## Sr3O2(AsO4) (Cmc21, No. 36)
r2SCAN and HSE06 results
remark: signs depend on the cell's orientation
piezoelectric stress coefficient e15: 0.09 C/m2
piezoelectric stress coefficient e24: -0.12 C/m2
piezoelectric stress coefficient e31: -0.15 C/m2
piezoelectric stress coefficient e32: -0.35 C/m2
piezoelectric stress coefficient e33: -0.38 C/m2

## CaInVF6 (P312, No. 149)
r2SCAN+U and HSE06 results
remark: signs depend on the cell's orientation
piezoelectric stress coefficient e14: 0.04 C/m2
piezoelectric stress coefficient e22: -0.50 C/m2

## BaAg2GeSe2S2 (C2, No. 5)
r2SCAN+rVV10 and r2SCAN results
remark: signs depend on the cell's orientation
piezoelectric stress coefficient e34: -0.09 C/m2
piezoelectric stress coefficient e36: -0.16 C/m2

## ordered Mg0.5Zn0.5Se (Pmn21, No. 31)
r2SCAN+rVV10 and r2SCAN results
remark: signs depend on the cell's orientation
piezoelectric stress coefficient e15: 0.11 C/m2
piezoelectric stress coefficient e24: 0.12 C/m2
piezoelectric stress coefficient e31: 0.13 C/m2
piezoelectric stress coefficient e32: 0.16 C/m2
piezoelectric stress coefficient e33: -0.30 C/m2